Computed values

Crystal & Method & Remark & Result \\
\hline
cubic Cu3NbSe4 (110)/half-Heusler VFeSb (110) interface & r2SCAN+rVV10 with HSE06 band edges & - & valence-band edge of Cu3NbSe4 above that of VFeSb -0.219 eV; conduction-band edge of Cu3NbSe4 above that of VFeSb 0.485 eV \\
tetragonal SrHBr (001)/rhombohedral Al4C3 (0001) interface & r2SCAN+rVV10 with HSE06 band edges & - & valence-band edge of SrHBr above that of Al4C3 -2.42 eV; conduction-band edge of SrHBr above that of Al4C3 0.213 eV \\
monoclinic HfO2 (10-1)/trigonal CaSb2O6 (10-11) interface & r2SCAN+rVV10 with HSE06 band edges & - & valence-band edge of HfO2 above that of CaSb2O6 1.90 eV; conduction-band edge of HfO2 above that of CaSb2O6 2.77 eV \\
F-43m BAs(110) on Pnma GeS(100) & r2SCAN+rVV10 with HSE06 band edges & - & valence-band edge of BAs above that of GeS -0.0696 eV; conduction-band edge of BAs above that of GeS -0.00379 eV \\
R-3m YOF(0001) on P-1 Bi4O7(010) & r2SCAN+rVV10 with HSE06 band edges & - & valence-band edge of YOF above that of Bi4O7 -2.41 eV; conduction-band edge of YOF above that of Bi4O7 2.16 eV \\
tetragonal AlInAs2 (001) [zincblende (100)]/cubic InAs (100) interface, lattice match 4 & r2SCAN+rVV10 with dielectric-dependent hybrid r2SCAN band edges & not checked against measurements & valence-band edge of AlInAs2 above that of InAs -0.27 eV; conduction-band edge of AlInAs2 above that of InAs 1.03 eV \\
trigonal HfS2 (0001)/rhombohedral Al2O3 (0001) interface & r2SCAN+rVV10 with HSE06 band edges & - & valence-band edge of HfS2 above that of Al2O3 0.52 eV; conduction-band edge of HfS2 above that of Al2O3 -5.83 eV \\
R-3m RbYS2(10-14) on Immm CsS(011) & r2SCAN+rVV10 with HSE06 band edges & - & valence-band edge of RbYS2 above that of CsS -1.08 eV; conduction-band edge of RbYS2 above that of CsS -0.560 eV \\
Pm-3m SrZrO3(100) on Cmcm Sr3Sn2O7(100) & r2SCAN+rVV10 with HSE06 band edges & - & valence-band edge of SrZrO3 above that of Sr3Sn2O7 0.540 eV; conduction-band edge of SrZrO3 above that of Sr3Sn2O7 1.26 eV \\
orthorhombic Ba3P4 (110)/tetragonal AlInAs2 (100) [zincblende (110)] interface & r2SCAN+rVV10 with HSE06 band edges & - & valence-band edge of Ba3P4 above that of AlInAs2 0.44 eV; conduction-band edge of Ba3P4 above that of AlInAs2 0.11 eV \\
tetragonal MgF2 (100)/orthorhombic GeSe (100) interface & r2SCAN+rVV10 with HSE06 band edges & - & valence-band edge of MgF2 above that of GeSe -6.60 eV; conduction-band edge of MgF2 above that of GeSe 1.70 eV \\
cubic ScN (100)/hexagonal GaN (10-10) interface & HSE06 & this method missed its lab check & valence-band edge of ScN above that of GaN 1.24 eV; conduction-band edge of ScN above that of GaN -1.05 eV \\
Pmc21 AlGaN2(010) [wurtzite (10-10)] on P-3m1 SrZn2P2(10-11) & r2SCAN+rVV10 with HSE06 band edges & - & valence-band edge of AlGaN2 above that of SrZn2P2 -1.92 eV; conduction-band edge of AlGaN2 above that of SrZn2P2 1.02 eV \\
hexagonal CdS (10-10)/triclinic Fe3Al2Si3 (001) interface & r2SCAN+rVV10 with HSE06 band edges & - & valence-band edge of CdS above that of Fe3Al2Si3 -1.83 eV; conduction-band edge of CdS above that of Fe3Al2Si3 -0.64 eV \\
layered LiNbO2 (0001)/orthorhombic Ca2Ge (100) interface & r2SCAN+rVV10 with HSE06 band edges & - & valence-band edge of LiNbO2 above that of Ca2Ge -1.58 eV; conduction-band edge of LiNbO2 above that of Ca2Ge 0.0835 eV \\
cubic PbSe (100)/hexagonal MoTe2 (0001) interface & r2SCAN+rVV10 with HSE06 band edges & - & valence-band edge of PbSe above that of MoTe2 0.606 eV \\